Simulation summary

Within DFT-r2SCAN, the (111) surface of FeRh3Al4 (space group P4/mmm) is found to have a work function of 4.68 eV.
The (111) surface of Ni2MnIn (space group Fm-3m) (ending in half a plane of Ni over Mn) was studied in DFT-r2SCAN, where its work function equals 4.22 eV.
Within DFT (LDA), a (0 0 1)-oriented surface of orthorhombic CoZr3Si2 (space group Pnma) (thickness t = 10.3 Å) is found to have a work function of 4.28 eV.
A (0001)-oriented surface of hexagonal CuYbSi (space group P6_3/mmc) (top layer CuSi, then Yb) was studied in DFT-r2SCAN, where its work function equals 4.89 eV.
Within DFT-r2SCAN, a (3 1 -2)-oriented surface of monoclinic Hf2Sc3N4 (space group C2/m) is found to have a work function of 2.86 eV.
Within DFT-r2SCAN, a (0 1 0)-oriented surface of orthorhombic Pd3Mn2 (space group Cmmm) is found to have a work function of 4.43 eV.
Within DFT-r2SCAN, a (1 0 1)-oriented surface of tetragonal Ru2CaGeP (space group I4mm) (top layer Ru, then P) is found to have a work function of 4.64 eV.
A (1 0 0)-oriented surface of orthorhombic Al3Nb2 (space group Fdd2) was studied in DFT-r2SCAN, where its work function equals 4.22 eV.
Within DFT (LDA), a sheet of SnTiNb2S8 (space group Cm) (2 layers) is found to have a work function of 5.89 eV.
Within DFT-r2SCAN, a (1 1 2)-oriented surface of orthorhombic ZnSc2Y (space group Immm) (top layer Sc, then YZn) is found to have a work function of 3.39 eV.
A (1 0 0)-oriented surface of tetragonal Pd6MnMg (space group I4mm) (thickness t = 7.8 Å) was studied in DFT-HSE06, where its work function equals 4.61 eV.
A (1 0 0)-oriented surface of tetragonal CuBaSi (space group P4/nmm) (thickness t = 8.3 Å) was studied in r2SCAN+SOC, where its work function equals 2.78 eV.
The (101) surface of TiIrPtAl (space group I-4m2) (ending in Pt over Al) was studied in DFT-r2SCAN, where its work function equals 4.51 eV.
Within DFT-PBEsol, a (10-10)-cut slab of YBa2S3 (film thickness ~14 Å, plane indexed on the ordered lattice, Sr replacing the outermost Ba atoms) is found to have a work function of 3.05 eV.
A (0 0 1)-oriented surface of tetragonal Ga4Pr9 (space group I4/m) (top layer Ga4Pr9, then Ga4Pr9) was studied in DFT-r2SCAN, where its work function equals 3.12 eV.
Within DFT-r2SCAN, a (1 0 0)-oriented surface of C38-type manganese aluminum germanide is found to have a work function of 4.60 eV.